{"formula": "orthorhombic Ni2IrZn intermetallic", "sg": "No. 25", "xc": "r²SCAN", "remark": "metallic, and in good metals electrons carry most of the heat", "bulk over shear modulus": 2.88, "longitudinal sound speed [km/s]": 5.12, "transverse sound speed [km/s]": 2.49, "mean sound speed [km/s]": 2.80, "Debye temperature [K]": 363, "minimum lattice thermal conductivity [W/(m K)]": 1.1}
{"formula": "layered perovskite Ca3Ti2O7", "case": "Ti antisite on the Ca site, 8b (0.19, 0.24, 0.08)", "xc": "r2SCAN with HSE06 band edges", "remark": "further charges may be stable", "emission width at 300 K (hole capture at charge +1) [eV]": 0.65}
{"formula": "Sr3TiO5", "sg": "I4/mcm", "xc": "r²SCAN", "energy above hull [meV/atom]": 64, "cohesive energy [eV/atom]": 5.90, "density [g/cm³]": 4.77}
{"formula": "monoclinic W2TiC2Si", "sg": "No. 8", "xc": "GGA-PBEsol", "formation energy [eV/atom]": -0.1}
{"formula": "YMg2Zn9", "sg": "R-3m", "xc": "r²SCAN", "reflectance (450 nm) [%]": 69, "reflectance (550 nm) [%]": 68, "reflectance (633 nm) [%]": 65, "reflectance (650 nm) [%]": 66}
{"formula": "V12Sn3P", "sg": "Pmmm", "xc": "r²SCAN", "states at Fermi level with spin-orbit coupling [per eV per atom]": 0.77}
{"formula": "hexagonal Hf6RuBi2 intermetallic", "sg": "No. 189", "xc": "r²SCAN", "remark": "metallic, and in good metals electrons carry most of the heat", "bulk over shear modulus": 2.13, "longitudinal sound speed [km/s]": 3.85, "transverse sound speed [km/s]": 2.07, "mean sound speed [km/s]": 2.31, "Debye temperature [K]": 246, "minimum lattice thermal conductivity [W/(m K)]": 0.57}
{"formula": "orthorhombic MnCo2Ni5 intermetallic", "sg": "No. 42", "xc": "r2SCAN with spin–orbit coupling", "spin magnetisation [T]": 1.49}
{"formula": "MgB2 on GaN(000-1)", "xc": "r²SCAN", "interface energy [J/m²]": 0.93}
{"formula": "amorphous iron-tantalum-chromium (61 at.% Fe, 20 at.% Ta and 19 at.% Cr)", "xc": "r²SCAN", "remark": "a learned potential made the glass; some cells are partly ordered", "harmonic heat capacity (500 K) [J/(g K)]": 0.303, "harmonic heat capacity (600 K) [J/(g K)]": 0.306}
{"formula": "tetragonal magnesium zinc manganese oxide (Mg2ZnMnO4)", "sg": "No. 121", "xc": "r2SCAN+U", "shear modulus [GPa]": 41.6, "Young's modulus [GPa]": 113, "Poisson ratio": 0.35, "density [g/cm³]": 3.96, "hydrostatic bulk modulus [GPa]": 130, "universal anisotropy index": 2.1}
{"formula": "triclinic C16H11F3N2O3", "sg": "No. 2", "xc": "r2SCAN+rVV10", "nearest neighbours (C–H) [Å]": 1.08, "nearest neighbours (C–O) [Å]": 1.21, "nearest neighbours (N–N) [Å]": 1.31, "nearest neighbours (C–F) [Å]": 1.35, "nearest neighbours (C–N) [Å]": 1.36, "nearest neighbours (O–N) [Å]": 1.36}